{"compound": "Sc2NiAg", "space_group": "P4/mmm", "system": "(110) surface, 4.5 Å film", "method": "PBEsol+DMFT", "remark": "doubtful: the k-mesh, or the interpolation on it, may be too coarse", "γ_el [mJ/(mol K²)]": 7.924}
{"compound": "Ba2La2Cu2Fe2O11", "space_group": "P4mm, No. 99", "method": "r2SCAN+U", "E_hull [meV per atom]": 84, "DOS at the Fermi level [per eV per atom]": 0.10, "γ_bare [mJ/(mol K²)]": 4.6, "calculated density [g/cm^3]": 6.63}
{"compound": "Ca2Co5B4", "space_group": "Fmmm", "method": "r2SCAN", "E_hull [meV per atom]": 33, "atomisation energy per atom [eV per atom]": 5.06, "DOS at the Fermi level [per eV per atom]": 0.51, "γ_bare [mJ/(mol K²)]": 13.1, "calculated density [g/cm^3]": 5.63}
{"compound": "Mg-Cu-Al compound Mg3Cu4Al2", "space_group": "C2/m, No. 12", "method": "r2SCAN", "E_hull [meV per atom]": 0.0, "atomisation energy per atom [eV per atom]": 3.33, "DOS at the Fermi level [per eV per atom]": 0.25, "γ_bare [mJ/(mol K²)]": 5.31, "calculated density [g/cm^3]": 4.71}
{"compound": "potassium barium phosphate (KBaPO4)", "space_group": "Pnma, No. 62", "method": "r2SCAN", "constant-volume heat capacity at 50 K [J/(mol K)]": 37.1, "constant-volume heat capacity at 100 K [J/(mol K)]": 75.6, "constant-volume heat capacity at 200 K [J/(mol K)]": 109.2, "constant-volume heat capacity at 298 K [J/(mol K)]": 128.8, "constant-volume heat capacity at 600 K [J/(mol K)]": 156.8, "constant-volume heat capacity at 1000 K [J/(mol K)]": 167.3}
{"compound": "U-Ga compound U3Ga5", "space_group": "Cmcm, No. 63", "method": "r2SCAN", "E_hull [meV per atom]": 34, "atomisation energy per atom [eV per atom]": 4.15, "DOS at the Fermi level [per eV per atom]": 0.67, "γ_bare [mJ/(mol K²)]": 12.64, "calculated density [g/cm^3]": 10.31, "formation energy with SOC [eV per atom]": -0.329, "lab value": "density = 10.726 g/cm³ (Pu3Pd5 type, nearly single-phase sample)"}
{"compound": "scandium cobalt iridium boride Sc2Co3Ir3B4", "space_group": "P6/mmm, No. 191", "system": "+2.25% shear strain between [1-100] and [0001]", "method": "PBEsol+DMFT", "γ_el [mJ/(mol K²)]": 28.58}
{"compound": "Mn-Fe compound Mn3Fe", "space_group": "P2_1/m, No. 11", "method": "r2SCAN", "E_hull [meV per atom]": 72, "atomisation energy per atom [eV per atom]": 3.52, "DOS at the Fermi level [per eV per atom]": 0.77, "γ_bare [mJ/(mol K²)]": 7.28, "calculated density [g/cm^3]": 7.01}
{"compound": "Ti2Co2Cu2GaAl", "space_group": "P-4m2, No. 115", "method": "r2SCAN", "E_hull [meV per atom]": 68, "atomisation energy per atom [eV per atom]": 4.51, "DOS at the Fermi level [per eV per atom]": 0.45, "γ_bare [mJ/(mol K²)]": 8.40, "calculated density [g/cm^3]": 7.02}
{"compound": "amorphous In31Sn27Ga23Zn19 oxide", "method": "r2SCAN+rVV10", "remark": "a learned potential made the glass", "phonon entropy at 300 K [k_B per atom]": 2.54, "zero-point energy per atom [meV per atom]": 64.8}
{"compound": "Fe-Pd-Pt compound Fe2PdPt8", "space_group": "C2/m, No. 12", "method": "r2SCAN", "E_hull [meV per atom]": 31, "atomisation energy per atom [eV per atom]": 5.56, "DOS at the Fermi level [per eV per atom]": 0.75, "γ_bare [mJ/(mol K²)]": 19.4, "calculated density [g/cm^3]": 18.1, "formation energy with SOC [eV per atom]": -0.194}
{"compound": "yttrium platinum silicide Y2PtSi3", "space_group": "Fmmm, No. 69", "method": "r2SCAN", "E_hull [meV per atom]": 0.0, "atomisation energy per atom [eV per atom]": 5.75, "DOS at the Fermi level [per eV per atom]": 0.42, "γ_bare [mJ/(mol K²)]": 6.00, "calculated density [g/cm^3]": 6.49, "formation energy with SOC [eV per atom]": -1.089}
{"compound": "Li2CuVSe2S2", "space_group": "Cmm2, No. 35", "method": "r2SCAN, harmonic", "upper edge divided by lower edge of the lowest-frequency gap in the r2SCAN phonon spectrum (set to 1 without a gap)": 1.12, "vibrational zero-point energy at the r²SCAN level [meV per atom]": 43.0, "S_vib(298 K, r2SCAN) [J/(mol K)]": 237.6}
{"compound": "copper aluminum tin oxide CuAlSn2O6", "space_group": "C2/m, No. 12", "method": "PET-MAD, harmonic, at constant volume, on a structure that the potential relaxed and DFT didn't", "harmonic heat capacity at 298 K by a learned potential [J/(mol K)]": 183}
{"compound": "magnesium mercury sulfide MgHgS2", "space_group": "Cm, No. 8", "method": "r2SCAN", "constant-volume heat capacity at 50 K [J/(mol K)]": 30.8, "constant-volume heat capacity at 100 K [J/(mol K)]": 54.8, "constant-volume heat capacity at 200 K [J/(mol K)]": 81.6, "constant-volume heat capacity at 298 K [J/(mol K)]": 90.8, "constant-volume heat capacity at 600 K [J/(mol K)]": 97.2, "constant-volume heat capacity at 1000 K [J/(mol K)]": 98.8}
{"compound": "Ca-Pd-Au compound Ca2Pd2Au3", "space_group": "C2/m, No. 12", "method": "r2SCAN", "E_hull [meV per atom]": 13, "atomisation energy per atom [eV per atom]": 3.92, "DOS at the Fermi level [per eV per atom]": 0.32, "γ_bare [mJ/(mol K²)]": 5.32, "calculated density [g/cm^3]": 10.37, "formation energy with SOC [eV per atom]": -0.687}
{"compound": "DyCoB4", "space_group": "Pbam", "method": "r2SCAN, harmonic, at constant volume", "harmonic heat capacity at 298 K by r2SCAN [J/(mol K)]": 97.8}
{"compound": "Ca-Cu-Bi compound CaCuBi", "space_group": "P6_3/mmc, No. 194", "method": "r2SCAN+rVV10", "E_hull [meV per atom]": 53, "atomisation energy per atom [eV per atom]": 3.54, "DOS at the Fermi level [per eV per atom]": 0.03, "γ_bare [mJ/(mol K²)]": 0.21, "calculated density [g/cm^3]": 7.10, "formation energy with SOC [eV per atom]": -0.545}
{"compound": "barium dysprosium palladium oxide BaDy2PdO5", "space_group": "P4/mbm, No. 127", "method": "r2SCAN", "phonon contribution to the entropy (T = 50 K) [J/(mol K)]": 19.8, "phonon contribution to the entropy (T = 100 K) [J/(mol K)]": 68.4, "phonon contribution to the entropy (T = 200 K) [J/(mol K)]": 159.3, "phonon contribution to the entropy (T = 298 K) [J/(mol K)]": 229.5, "phonon contribution to the entropy (T = 600 K) [J/(mol K)]": 370.8, "phonon contribution to the entropy (T = 1000 K) [J/(mol K)]": 481.5}
{"compound": "beryllium arsenide BeAs2", "space_group": "P2_1/c, No. 14", "method": "r2SCAN", "constant-volume heat capacity at 50 K [J/(mol K)]": 12.9, "constant-volume heat capacity at 100 K [J/(mol K)]": 31.2, "constant-volume heat capacity at 200 K [J/(mol K)]": 51.9, "constant-volume heat capacity at 298 K [J/(mol K)]": 61.8, "constant-volume heat capacity at 600 K [J/(mol K)]": 71.1, "constant-volume heat capacity at 1000 K [J/(mol K)]": 73.5}
{"compound": "cesium lutetium chloride Cs3Lu2Cl9", "space_group": "R-3c, No. 167", "method": "r2SCAN+rVV10", "constant-volume heat capacity at 50 K [J/(mol K)]": 168, "constant-volume heat capacity at 100 K [J/(mol K)]": 259, "constant-volume heat capacity at 200 K [J/(mol K)]": 319, "constant-volume heat capacity at 298 K [J/(mol K)]": 335, "constant-volume heat capacity at 600 K [J/(mol K)]": 346, "constant-volume heat capacity at 1000 K [J/(mol K)]": 347}
{"compound": "half-Heusler LuPtBi", "space_group": "F-43m", "method": "PBEsol", "lowest optical phonon frequency at Γ (imaginary shown as negative) [cm⁻¹]": 120.0, "directionally averaged linear coefficient of thermal expansion (CTE) at 300 K [ppm/°C]": 9.777, "Grüneisen parameter at 300 K": 1.787, "C_p(300 K) [J/(mol K)]": 74.46, "S(298.15 K) [J/(mol K)]": 130.98}
{"compound": "Y-In-Ga compound Y2In2Ga", "space_group": "C2/m, No. 12", "method": "r2SCAN", "E_hull [meV per atom]": 67, "atomisation energy per atom [eV per atom]": 3.79, "DOS at the Fermi level [per eV per atom]": 0.62, "γ_bare [mJ/(mol K²)]": 7.30, "calculated density [g/cm^3]": 6.36}
{"compound": "Zr4Co2AsP", "space_group": "Pm", "method": "r2SCAN", "E_hull [meV per atom]": 25, "atomisation energy per atom [eV per atom]": 5.69, "DOS at the Fermi level [per eV per atom]": 0.65, "γ_bare [mJ/(mol K²)]": 12.16, "calculated density [g/cm^3]": 7.10}